monoclinic AlGaPAs (space group No. 8) / GGA-PBEsol / volume of the unit cell: 172.0 Å³ / number of formula units Z: 2
hexagonal AlZr<sub>3</sub>Hf<sub>3</sub>Sb<sub>2</sub> (space group No. 189) / r²SCAN / volume of the conventional unit cell: 196.2 Å³ / number of formula units Z: 1
monoclinic Pd<sub>7</sub>Zr<sub>3</sub>Si<sub>4</sub> (space group No. 12) / r²SCAN / unit cell volume: 441.0 Å³ / number of atoms in the cell: 28
rock-salt PbTe (space group No. 225) / revPBE / unit cell volume (8 atoms): 291.4 Å³ / volume per atom: 36.43 Å³
TaSiC2 (space group P-4m2) / SevenNet-l3i5 (machine-learned potential) / unit cell volume: 49.58 Å³ / number of atoms in the cell: 4
monoclinic AgTcO<sub>5</sub>As (space group No. 15) / r²SCAN / unit cell volume: 404.2 Å³ / number of atoms in the cell: 32 / volume per atom: 12.63 Å³
rhombohedral OsKF<sub>6</sub> (space group No. 148) / GGA-PBEsol / unit cell volume (hexagonal axes): 360.0 Å³ / number of formula units Z: 3
BaTi5O11 (space group P21/c) / HSE / cell volume: 801.7 Å³ / number of formula units Z: 4
tetragonal GaZn<sub>2</sub>LiS<sub>4</sub> (space group No. 121) / r2SCAN+rVV10 / unit cell volume (Z = 2): 310.9 Å³
rhombohedral Ga<sub>2</sub>SrP<sub>2</sub> (space group No. 166) / OFR2 / unit cell volume (hexagonal axes): 329.7 Å³ / number of atoms in the cell: 15
Hf3Pt3Ge2C (space group I-4m2) / HSE / volume of the conventional unit cell: 328.5 Å³ / number of atoms in the cell: 18
orthorhombic CoSiO<sub>3</sub> (space group No. 51) / rVV10 (remark: doubtful: the cell isn't fully relaxed) / unit-cell volume: 121.3 Å³ / number of formula units Z: 2
orthorhombic Nb<sub>3</sub>BC (space group No. 26) / PET-OMAD-S (machine-learned potential) / unit cell volume (Z = 2): 119.7 Å³
tetragonal Au<sub>2</sub>Lu (space group No. 139) / HSE06+D3 / cell volume: 113.8 Å³ / number of atoms in the cell: 6
post-perovskite MgGeO<sub>3</sub> (space group No. 63) / PET-OMAD-S (machine-learned potential) / unit cell volume (20 atoms): 183.4 Å³
NbHSe2 (space group R3m) / vdW-DF-cx / cell volume (hexagonal axes, 12 atoms): 198.1 Å³